DFT results

| Formula | Symmetry | Functional | Result |
|---|---|---|---|
| Na₅O₁₆W₄Y | I4₁/a | r²SCAN | ab-plane effective electron mass 4.4 mₑ; electron effective mass along [001] 8.7 mₑ |
| SrPdIn2Ge | I4mm | r²SCAN | absolute value of eQV_zz/h at the palladium nucleus 79.2 MHz; highest zero-field quadrupole resonance frequency of the Pd nuclei 23.8 MHz; principal EFG component Vzz at the In site 9.19 ×10²¹ V/m²; asymmetry parameter η of the In EFG tensor 0.25; absolute value of eQV_zz/h at the indium nucleus 172 MHz; highest zero-field quadrupole resonance frequency of the In nuclei 28.5 MHz |
| BaCdFSb | P4/nmm | r2SCAN+rVV10 | magnetic moment 0.00 Bohr magnetons per atom |
| CaCuP2O7 | P-1 | r²SCAN | shortest P–O distance 1.50 Å; shortest Cu–O distance 1.95 Å; shortest Ca–O distance 2.25 Å |